Computed values

Compound; Method; Remark; Result
amorphous Si51Ti25La18Zr6 oxide; r²SCAN+rVV10; "a learned potential made the glass; this method failed its lab check; its conductivities tend to be low"; harmonic (Allen-Feldman) thermal conductivity at 600 K 0.920 W/m-K
an amorphous solid of 66.7% SiO2, 33.3% PbO by moles; r²SCAN+rVV10; "a learned potential made the glass; this method failed its lab check; its conductivities tend to be low"; "harmonic (Allen-Feldman) thermal conductivity at 100 K 0.275 W/m-K; harmonic (Allen-Feldman) thermal conductivity at 150 K 0.367 W/m-K; harmonic (Allen-Feldman) thermal conductivity at 200 K 0.434 W/m-K; harmonic (Allen-Feldman) thermal conductivity at 250 K 0.482 W/m-K; harmonic (Allen-Feldman) thermal conductivity at 400 K 0.571 W/m-K; harmonic (Allen-Feldman) thermal conductivity at 500 K 0.604 W/m-K"
amorphous SiB₁.₄₀₆N₀.₇₁₉ (density 2.459 g/cm³); r²SCAN+rVV10; "a learned potential made the glass; the alloy has partly unmixed; this method failed its lab check; its conductivities tend to be low"; "harmonic (Allen-Feldman) thermal conductivity at 100 K 0.412 W/m-K; harmonic (Allen-Feldman) thermal conductivity at 150 K 0.625 W/m-K; harmonic (Allen-Feldman) thermal conductivity at 200 K 0.783 W/m-K; harmonic (Allen-Feldman) thermal conductivity at 250 K 0.896 W/m-K; harmonic (Allen-Feldman) thermal conductivity at 400 K 1.08 W/m-K; harmonic (Allen-Feldman) thermal conductivity at 500 K 1.15 W/m-K"
amorphous Si₂₄.₄Y₁₀.₂Al₃O₄₉.₉N₁₂.₅; r²SCAN+rVV10; "a learned potential made the glass; this method failed its lab check; its conductivities tend to be low"; "harmonic (Allen-Feldman) thermal conductivity at 100 K 0.416 W/m-K; harmonic (Allen-Feldman) thermal conductivity at 150 K 0.583 W/m-K; harmonic (Allen-Feldman) thermal conductivity at 200 K 0.702 W/m-K; harmonic (Allen-Feldman) thermal conductivity at 250 K 0.789 W/m-K; harmonic (Allen-Feldman) thermal conductivity at 400 K 0.940 W/m-K; harmonic (Allen-Feldman) thermal conductivity at 500 K 0.994 W/m-K"
amorphous Si₂₀.₂Al₁₂.₅Mg₄O₆₃.₂; r²SCAN+rVV10; "a learned potential made the glass; this method failed its lab check; its conductivities tend to be low"; harmonic (Allen-Feldman) thermal conductivity at 600 K 1.19 W/m-K
amorphous In₁₈.₁Zn₁₅.₁Ga₉.₉O₅₇; r²SCAN+rVV10; "a learned potential made the glass; this method failed its lab check; its conductivities tend to be low"; "harmonic (Allen-Feldman) thermal conductivity at 100 K 0.453 W/m-K; harmonic (Allen-Feldman) thermal conductivity at 150 K 0.586 W/m-K; harmonic (Allen-Feldman) thermal conductivity at 200 K 0.676 W/m-K; harmonic (Allen-Feldman) thermal conductivity at 250 K 0.738 W/m-K; harmonic (Allen-Feldman) thermal conductivity at 400 K 0.830 W/m-K; harmonic (Allen-Feldman) thermal conductivity at 500 K 0.857 W/m-K"
amorphous Hf58Y33Si9 oxynitride with 22% N; r²SCAN+rVV10; "a learned potential made the glass; this method failed its lab check; its conductivities tend to be low"; "harmonic (Allen-Feldman) thermal conductivity at 100 K 0.413 W/m-K; harmonic (Allen-Feldman) thermal conductivity at 150 K 0.561 W/m-K; harmonic (Allen-Feldman) thermal conductivity at 200 K 0.670 W/m-K; harmonic (Allen-Feldman) thermal conductivity at 250 K 0.747 W/m-K; harmonic (Allen-Feldman) thermal conductivity at 400 K 0.869 W/m-K; harmonic (Allen-Feldman) thermal conductivity at 500 K 0.907 W/m-K"
amorphous Zr₂₀.₅Ta₁₁O₆₈.₅; r²SCAN+rVV10; "a learned potential made the glass; this method failed its lab check; its conductivities tend to be low"; harmonic (Allen-Feldman) thermal conductivity at 600 K 1.06 W/m-K
amorphous Ge84Pb16 oxide; r²SCAN+rVV10; "a learned potential made the glass; this method failed its lab check; its conductivities tend to be low"; "harmonic (Allen-Feldman) thermal conductivity at 100 K 0.323 W/m-K; harmonic (Allen-Feldman) thermal conductivity at 150 K 0.406 W/m-K; harmonic (Allen-Feldman) thermal conductivity at 200 K 0.457 W/m-K; harmonic (Allen-Feldman) thermal conductivity at 250 K 0.492 W/m-K; harmonic (Allen-Feldman) thermal conductivity at 400 K 0.551 W/m-K; harmonic (Allen-Feldman) thermal conductivity at 500 K 0.572 W/m-K"
amorphous Si₂₅.₈Y₉.₁O₆₅.₂; r²SCAN+rVV10; "a learned potential made the glass; this method failed its lab check; its conductivities tend to be low"; harmonic (Allen-Feldman) thermal conductivity at 600 K 0.895 W/m-K
amorphous La₂Si₂O₇; r²SCAN+rVV10; "a learned potential made the glass; this method failed its lab check; its conductivities tend to be low"; "harmonic (Allen-Feldman) thermal conductivity at 100 K 0.354 W/m-K; harmonic (Allen-Feldman) thermal conductivity at 150 K 0.458 W/m-K; harmonic (Allen-Feldman) thermal conductivity at 200 K 0.530 W/m-K; harmonic (Allen-Feldman) thermal conductivity at 250 K 0.580 W/m-K; harmonic (Allen-Feldman) thermal conductivity at 400 K 0.665 W/m-K; harmonic (Allen-Feldman) thermal conductivity at 500 K 0.695 W/m-K"
amorphous Nb69Ti31 oxide; r²SCAN+rVV10; "a learned potential made the glass; this method failed its lab check; its conductivities tend to be low"; "harmonic (Allen-Feldman) thermal conductivity at 100 K 0.424 W/m-K; harmonic (Allen-Feldman) thermal conductivity at 150 K 0.592 W/m-K; harmonic (Allen-Feldman) thermal conductivity at 200 K 0.710 W/m-K; harmonic (Allen-Feldman) thermal conductivity at 250 K 0.794 W/m-K; harmonic (Allen-Feldman) thermal conductivity at 400 K 0.932 W/m-K; harmonic (Allen-Feldman) thermal conductivity at 500 K 0.977 W/m-K"
amorphous germanium-antimony-tellurium-selenium (36 at.% Ge, 16 at.% Sb, 31 at.% Te and 17 at.% Se); r²SCAN+rVV10; "a learned potential made the glass; this method failed its lab check; its conductivities tend to be low"; "harmonic (Allen-Feldman) thermal conductivity at 100 K 0.155 W/m-K; harmonic (Allen-Feldman) thermal conductivity at 150 K 0.163 W/m-K; harmonic (Allen-Feldman) thermal conductivity at 200 K 0.166 W/m-K; harmonic (Allen-Feldman) thermal conductivity at 250 K 0.167 W/m-K; harmonic (Allen-Feldman) thermal conductivity at 400 K 0.168 W/m-K; harmonic (Allen-Feldman) thermal conductivity at 500 K 0.169 W/m-K"
amorphous silicon-tellurium-sulfur (15 at.% Si, 50 at.% Te and 35 at.% S); r²SCAN+rVV10; "a learned potential made the glass; the alloy has partly unmixed; this method failed its lab check; its conductivities tend to be low"; harmonic (Allen-Feldman) thermal conductivity at 600 K 0.141 W/m-K
amorphous Al₃₆.₁Si₅.₃Hf₂.₆O₂₈N₂₈; r²SCAN+rVV10; "a learned potential made the glass; this method failed its lab check; its conductivities tend to be low"; "harmonic (Allen-Feldman) thermal conductivity at 100 K 0.469 W/m-K; harmonic (Allen-Feldman) thermal conductivity at 150 K 0.768 W/m-K; harmonic (Allen-Feldman) thermal conductivity at 200 K 1.00 W/m-K; harmonic (Allen-Feldman) thermal conductivity at 250 K 1.17 W/m-K; harmonic (Allen-Feldman) thermal conductivity at 400 K 1.47 W/m-K; harmonic (Allen-Feldman) thermal conductivity at 500 K 1.56 W/m-K"
amorphous Zr₂₉.₃Ba₆O₆₄.₇; r²SCAN+rVV10; "a learned potential made the glass; this method failed its lab check; its conductivities tend to be low"; "harmonic (Allen-Feldman) thermal conductivity at 100 K 0.422 W/m-K; harmonic (Allen-Feldman) thermal conductivity at 150 K 0.584 W/m-K; harmonic (Allen-Feldman) thermal conductivity at 200 K 0.698 W/m-K; harmonic (Allen-Feldman) thermal conductivity at 250 K 0.776 W/m-K; harmonic (Allen-Feldman) thermal conductivity at 400 K 0.896 W/m-K; harmonic (Allen-Feldman) thermal conductivity at 500 K 0.932 W/m-K"
amorphous Zn74Ga26 oxide; r²SCAN+rVV10; "a learned potential made the glass; this method failed its lab check; its conductivities tend to be low"; harmonic (Allen-Feldman) thermal conductivity at 600 K 0.866 W/m-K
amorphous Ta₁₉.₂Ba₇.₅Si₅.₉O₆₇.₄; r²SCAN+rVV10; "a learned potential made the glass; this method failed its lab check; its conductivities tend to be low"; harmonic (Allen-Feldman) thermal conductivity at 600 K 0.651 W/m-K
amorphous Ge25Sb9Se61Te5; r²SCAN+rVV10; "a learned potential made the glass; this method failed its lab check; its conductivities tend to be low"; harmonic (Allen-Feldman) thermal conductivity at 600 K 0.146 W/m-K
amorphous germanium-silicon-tellurium (32 at.% Ge, 33 at.% Si and 35 at.% Te); r²SCAN+rVV10; "a learned potential made the glass; this method failed its lab check; its conductivities tend to be low"; "harmonic (Allen-Feldman) thermal conductivity at 100 K 0.153 W/m-K; harmonic (Allen-Feldman) thermal conductivity at 150 K 0.166 W/m-K; harmonic (Allen-Feldman) thermal conductivity at 200 K 0.172 W/m-K; harmonic (Allen-Feldman) thermal conductivity at 250 K 0.175 W/m-K; harmonic (Allen-Feldman) thermal conductivity at 400 K 0.178 W/m-K; harmonic (Allen-Feldman) thermal conductivity at 500 K 0.179 W/m-K"